DFT results

Ni₃Np₂P₄ [P4̄m2] by r2SCAN meta-GGA → atomic volume 15.5 Å3/atom
PaPbTl₂Cl₈ [Pmmm] by r2SCAN+rVV10 → highest spin moment in any atom-centred sphere 0.93 μB
InSiP₃ [Pnma], C dopant on a P site, site 4c at 0.13 0.25 0.1, in the growth that favours it most by r2SCAN with HSE06 band edges → energy of formation for net charge 0 with the electron chemical potential at the VBM 2.08 eV, energy of formation for net charge -1 with the electron chemical potential at the VBM 2.09 eV
In₅CsS₈ [C2/m] by r2SCAN+rVV10 → total magnetic moment per atom 0.00 μB per atom
SrCmIO₆ [P3̄1c] by r2SCAN meta-GGA → effective hole mass parallel to the ab plane 8.4 m₀
spinel MgSc2Se4 [Fd-3m], Sc on Mg's site, in the growth that favours it most by r2SCAN with HSE06 band edges → formation energy with the Fermi level at midgap 0.00 eV
Ir₂WMg [P4/mmm] by r2SCAN meta-GGA → Drude plasma frequency 6.78 eV, Fermi velocity v_F (rms) 7.68 ×10⁵ m/s, electrical resistivity times electron MFP 8.57 ×10⁻¹⁶ Ω m², minimum plasma frequency 6.61 eV, ħω_p (max) 7.10 eV, resistivity–mean free path product along the best axis 8.10 ×10⁻¹⁶ Ω m²
Ti₅Pb₅O₁₄ [P1] by r2SCAN+U shifted to the HSE06 gap → RI at 589 nm (vibration direction 34° from a) 2.95, refractive index at 16° from [001] at a wavelength of 589 nm 2.96, 589 nm refractive index along an indicatrix axis inclined at 35° to b 3.28
YHf4Mn5 [P4/mmm] by DFT (PBEsol) → electronic density of states near the Fermi level (within about 0.2 eV) 1.175 states/eV per atom, electron spin polarization in an energy window around E_F -70.42 %, maximum local spin moment 1.532 μB
α-SnS [Pnma], +2.4% biaxial strain in the (010) plane by DFT (PBEsol) (remark: doubtful: it relaxed to a cell whose proportions differ from the given one's by over 8%; without LO-TO splitting) → maximum zone-center phonon frequency (no LO-TO splitting) 271 cm-1
GaCo₂Sr [R3̄m] by r2SCAN meta-GGA → V_zz at the Sr nucleus -11.2 ×10²¹ V/m², electric field gradient asymmetry η at the strontium nucleus 0.00, magnitude of C_Q(Sr) 82.7 MHz, highest Sr NQR frequency 13.8 MHz, V_zz at the Co nucleus 2.15 ×10²¹ V/m², electric field gradient asymmetry η at the cobalt nucleus 0.00
AmCs₄F₁₀ [C2/m] by r2SCAN meta-GGA → effective valence band density of states (300 K) 1.1e+21 per cm³, splitting between the top valence band and the next same-spin band 0.47 eV, absolute energy difference between the majority- and minority-spin VBMs 0.65 eV
a-Ga₂O₃-In₂O₃ (43 mol% In₂O₃, balance Ga₂O₃) by r2SCAN+rVV10 (remark: a learned potential made the glass) → phonon heat capacity C_v(100 K) in the harmonic approximation 0.183 J/g·K, phonon heat capacity C_v(150 K) in the harmonic approximation 0.268 J/g·K, phonon heat capacity C_v(200 K) in the harmonic approximation 0.335 J/g·K, phonon heat capacity C_v(250 K) in the harmonic approximation 0.385 J/g·K, phonon heat capacity C_v(300 K) in the harmonic approximation 0.421 J/g·K, phonon heat capacity C_v(400 K) in the harmonic approximation 0.468 J/g·K
GePBr [P6₃mc], at 1 GPa by r2SCAN+D3(BJ) (remark: without LO-TO splitting) → maximum zone-center phonon frequency (no LO-TO splitting) 364 cm-1
MnSrBaSe₃ [Pnma] by r2SCAN+rVV10 → Ba-projected mean phonon frequency 92 cm-1, Sr-projected mean phonon frequency 103 cm-1, Mn-projected mean phonon frequency 166 cm-1, Se-projected mean phonon frequency 126 cm-1
α-quartz SiO2 [P3221], Al on Si's site next to interstitial F by r2SCAN meta-GGA (remark: Al_Si–F_i can rearrange into a lower defect; F_i(+1) can rearrange into a lower defect; F_i can rearrange into a lower defect) → binding energy (isolated defects minus complex) for (Al_{Si}-Fᵢ) (q = +1) from Al_{Si} (q = 0) + Fᵢ (q = +1) 0.88 eV
Ga₂PtSc [Cmcm], (0 0 1) slab, Ga-terminated, with ScPt beneath by r2SCAN meta-GGA → half the trace of the surface stress tensor (tensile positive) 2.2 N/m
Pb₂B₂O₅ [P1], Si dopant on a B site, site 1a at 0.2 0.35 0.01, in the growth that favours it most by r2SCAN with HSE06 band edges (remark: further charges may be stable) → energy of formation for net charge +1 with the electron chemical potential at the VBM -1.82 eV
PtYGe₂ [Immm] by r2SCAN + spin-orbit coupling (remark: The undoped crystal's own electrons and holes change the coefficient by 10 μV/K or more up to 10²¹ per cm³ at 300 K, up to 10²¹ at 600 K and up to 10²¹ at 900 K, and the second set's often at heavier doping and lower temperature too. Those values hang on the overlap, and on giving electrons and holes the same relaxation time. HSE06 gives these bands no gap) → intrinsic c-axis conductivity normalised by the relaxation time τ at 300 K 200 ×10¹⁸ per Ω m s, intrinsic c-axis conductivity normalised by the relaxation time τ at 600 K 200 ×10¹⁸ per Ω m s, intrinsic c-axis conductivity normalised by the relaxation time τ at 900 K 200 ×10¹⁸ per Ω m s
TaRuPd2 [P4/mmm], (100) surface, ending in half a plane of RuPd over TaPd by r2SCAN meta-GGA → E_vac − E_F 4.24 eV
La2Ni4Si3P [P4mm] by r2SCAN meta-GGA → lanthanum 5d occupation number per atom 2.4, occupied La 5d band centre relative to E_F -2.95 eV, lanthanum 4f occupation number per atom 0.2, occupied La 4f band centre relative to E_F -2.25 eV, nickel 3d occupation number per atom 8.9, occupied Ni 3d band centre relative to E_F -2.14 eV
MnMgCsBr₅ [C2/c] by r2SCAN+U+rVV10 → mean Bader atomic volume of cesium 37.8 Å³, mean Bader atomic volume of magnesium 6.1 Å³, mean Bader atomic volume of manganese 15.2 Å³, mean Bader atomic volume of bromine 40.6 Å³
MoSrBa₂O₆ [I4/m], conduction electrons by HSE06 + spin-orbit coupling → Seebeck coefficient at 600 K and a carrier concentration of 1e+18 cm⁻³ -664 μV K⁻¹, Seebeck coefficient at 600 K and a carrier concentration of 1e+19 cm⁻³ -466 μV K⁻¹, Seebeck coefficient at 600 K and a carrier concentration of 1e+20 cm⁻³ -274 μV K⁻¹, Seebeck coefficient at 600 K and a carrier concentration of 1e+21 cm⁻³ -113 μV K⁻¹
VRb₂O₃ [Cmcm] by r2SCAN+U → magnetic moment at the V site 0.75 μB
Cu₆TiGeSe₈ [I4̄m2] by r2SCAN+SOC → electronic density of states near the Fermi level (within about 0.4 eV) 0.542 states/eV per atom
ordered In₀.₂Ga₀.₈Sb [R3m], at 3 GPa by optB88-vdW → computed energy gap 0.00 eV
B₂PAs [I4̄2d], +0.8% uniaxial strain along [001] by HSE06 hybrid DFT → atomic volume 12.6 Å3/atom
AgHgPS4 [Pc] by r2SCAN meta-GGA (remark: signs depend on the cell's orientation) → r11 -6.93 pm/V, r23 -5.04 pm/V, r31 4.84 pm/V, r42 -4.77 pm/V, r13 3.50 pm/V, r53 3.47 pm/V
BaY2PtO5 [P4/mbm], at 600 K by r2SCAN meta-GGA → cutoff frequency for 50% of the phonon heat transport 75 cm-1, cutoff frequency for 90% of the phonon heat transport 440 cm-1
CsNO₂ [P3₁21], Cl dopant on an O site, in equilibrium with the phases into which the crystal would decompose by r2SCAN with HSE06 band edges (remark: further charges may be stable) → formation energy with the Fermi level at midgap 3.07 eV
LaSrAsTe [R3m] by r2SCAN + spin-orbit coupling (remark: The undoped crystal's own electrons and holes change the coefficient by 10 μV/K or more up to 10¹⁸ per cm³ at 900 K, and the second set's often at heavier doping and lower temperature too. Those values hang on the gap, and on giving electrons and holes the same relaxation time. r2SCAN usually makes a gap too narrow. HSE06 gives these bands a gap of 1.12 eV) → intrinsic Seebeck coefficient at 600 K -249 μV K⁻¹, intrinsic Seebeck coefficient at 900 K -220 μV K⁻¹
LaMnIn5 [P4/mmm] by r2SCAN+SOC → electronic density of states near the Fermi level (within about 0.2 eV) 0.489 states/eV per atom, highest atom-resolved orbital moment m_L in absolute value 0.007 μB